DFT results

With r²SCAN, we obtain for Zn2SnGeN4 [I-4] an isochoric heat capacity (50 K) of 22.4 J/(mol K), an isochoric heat capacity (100 K) of 62.4 J/(mol K), an isochoric heat capacity (200 K) of 113.6 J/(mol K), an isochoric heat capacity (298 K) of 146.4 J/(mol K), an isochoric heat capacity (600 K) of 182.4 J/(mol K) and an isochoric heat capacity (1000 K) of 192.8 J/(mol K).
Calculations on AlSbSe4 [C2/m] with r2SCAN+rVV10 yield an isochoric heat capacity (50 K) of 48.6 J/(mol K), an isochoric heat capacity (100 K) of 99.6 J/(mol K), an isochoric heat capacity (200 K) of 132.6 J/(mol K), an isochoric heat capacity (298 K) of 141.6 J/(mol K), an isochoric heat capacity (600 K) of 147.6 J/(mol K) and an isochoric heat capacity (1000 K) of 148.8 J/(mol K).
Calculations on CuFe2(AsO4)2(OH)2 [P-1] with r2SCAN+U yield an isochoric heat capacity (50 K) of 41 J/(mol K), an isochoric heat capacity (100 K) of 114 J/(mol K), an isochoric heat capacity (200 K) of 223 J/(mol K), an isochoric heat capacity (298 K) of 287 J/(mol K), an isochoric heat capacity (600 K) of 366 J/(mol K) and an isochoric heat capacity (1000 K) of 393 J/(mol K).
With r²SCAN, we obtain for zirconium selenite (Zr(SeO3)2) [P2_1/c] an isochoric heat capacity (50 K) of 41.4 J/(mol K), an isochoric heat capacity (100 K) of 83.7 J/(mol K), an isochoric heat capacity (200 K) of 139.5 J/(mol K), an isochoric heat capacity (298 K) of 170.1 J/(mol K), an isochoric heat capacity (600 K) of 206.1 J/(mol K) and an isochoric heat capacity (1000 K) of 216.9 J/(mol K).
Experiment gives K2O2 (Cmce) a heat capacity of 110 J/(mol K) (298 K). Calculations on dipotassium peroxide (K2O2) [Cmce] with r²SCAN yield an isochoric heat capacity (50 K) of 22.0 J/(mol K), an isochoric heat capacity (100 K) of 54.4 J/(mol K), an isochoric heat capacity (200 K) of 79.2 J/(mol K), an isochoric heat capacity (298 K) of 87.6 J/(mol K), an isochoric heat capacity (600 K) of 96.0 J/(mol K) and an isochoric heat capacity (1000 K) of 98.4 J/(mol K).
With r²SCAN, we obtain for Ag3TiF7 [R3m] an isochoric heat capacity (50 K) of 74 J/(mol K), an isochoric heat capacity (100 K) of 138 J/(mol K), an isochoric heat capacity (200 K) of 209 J/(mol K), an isochoric heat capacity (298 K) of 240 J/(mol K), an isochoric heat capacity (600 K) of 264 J/(mol K) and an isochoric heat capacity (1000 K) of 271 J/(mol K).
With r2SCAN+U, we obtain for AgCrF4 [P2_1/c] an isochoric heat capacity (50 K) of 33.0 J/(mol K), an isochoric heat capacity (100 K) of 66.6 J/(mol K), an isochoric heat capacity (200 K) of 106.8 J/(mol K), an isochoric heat capacity (298 K) of 125.4 J/(mol K), an isochoric heat capacity (600 K) of 142.8 J/(mol K) and an isochoric heat capacity (1000 K) of 147.0 J/(mol K).
With r2SCAN+U, we obtain for Ca4Mn2O7 [Cmce] an isochoric heat capacity (50 K) of 34 J/(mol K), an isochoric heat capacity (100 K) of 109 J/(mol K), an isochoric heat capacity (200 K) of 212 J/(mol K), an isochoric heat capacity (298 K) of 260 J/(mol K), an isochoric heat capacity (600 K) of 306 J/(mol K) and an isochoric heat capacity (1000 K) of 317 J/(mol K).
Calculations on Rb2HfBrCl5 [I4mm] with r2SCAN+rVV10 yield an isochoric heat capacity (50 K) of 110.7 J/(mol K), an isochoric heat capacity (100 K) of 166.5 J/(mol K), an isochoric heat capacity (200 K) of 203.4 J/(mol K), an isochoric heat capacity (298 K) of 214.2 J/(mol K), an isochoric heat capacity (600 K) of 221.4 J/(mol K) and an isochoric heat capacity (1000 K) of 223.2 J/(mol K).
With r²SCAN, we obtain for CaZn2N2 [P-3m1] an isochoric heat capacity (50 K) of 16.0 J/(mol K), an isochoric heat capacity (100 K) of 48.0 J/(mol K), an isochoric heat capacity (200 K) of 87.0 J/(mol K), an isochoric heat capacity (298 K) of 104.0 J/(mol K), an isochoric heat capacity (600 K) of 118.5 J/(mol K) and an isochoric heat capacity (1000 K) of 122.5 J/(mol K).
Calculations on CuZrTiO5 [P2_12_12_1] with r²SCAN yield an isochoric heat capacity (50 K) of 19.2 J/(mol K), an isochoric heat capacity (100 K) of 56.8 J/(mol K), an isochoric heat capacity (200 K) of 117.6 J/(mol K), an isochoric heat capacity (298 K) of 150.4 J/(mol K), an isochoric heat capacity (600 K) of 184.0 J/(mol K) and an isochoric heat capacity (1000 K) of 193.6 J/(mol K).
With r2SCAN+rVV10, we obtain for C7H6N4S [P-1] an isochoric heat capacity (50 K) of 45 J/(mol K), an isochoric heat capacity (100 K) of 86 J/(mol K), an isochoric heat capacity (200 K) of 142 J/(mol K), an isochoric heat capacity (298 K) of 187 J/(mol K), an isochoric heat capacity (600 K) of 290 J/(mol K) and an isochoric heat capacity (1000 K) of 358 J/(mol K).